DFT results

crystal; space group; theory; result; expt.
CaEu4F10; Immm, orthorhombic; DFT (r2SCAN); "mass density 5.90 g/cc; ΔE vs. competing phases 9 meV/atom; cohesive energy 5.42 eV per atom"; -
TiBeSi; P6_3/mmc, hexagonal; DFT (r2SCAN); "mass density 3.73 g/cc; ΔE vs. competing phases 40 meV/atom; cohesive energy 4.93 eV per atom; total density of states (TDOS) at EF 0.22 per eV per atom"; -
GeAs4Te7; P-1; rev-vdW-DF2; "mass density 6.03 g/cc; ΔE vs. competing phases 43 meV/atom; total density of states (TDOS) at EF 0.13 per eV per atom"; -
Tl2PtS2; Immm, orthorhombic; r2SCAN+rVV10; "mass density 9.29 g/cc; ΔE vs. competing phases 28 meV/atom; cohesive energy 3.84 eV per atom"; -
UAl3; Pm-3m; DFT (PBE); "mass density 6.79 g/cc; ΔE vs. competing phases 2 meV/atom; cohesive energy 4.29 eV per atom; total density of states (TDOS) at EF 1.47 per eV per atom"; density = 6.8 g/cm³ (AuCu3 type, X-ray density)
UMnSbN; P4/nmm, tetragonal; DFT (r2SCAN); "mass density 9.10 g/cc; ΔE vs. competing phases 11 meV/atom; cohesive energy 4.99 eV per atom; total density of states (TDOS) at EF 0.35 per eV per atom"; -
K2PtC2; P-3m1, trigonal; DFT (r2SCAN); "mass density 4.16 g/cc; ΔE vs. competing phases -56 meV/atom; cohesive energy 4.70 eV per atom"; -
GaCrF6; R-3, rhombohedral; r2SCAN+U; "mass density 4.21 g/cc; ΔE vs. competing phases 1 meV/atom"; -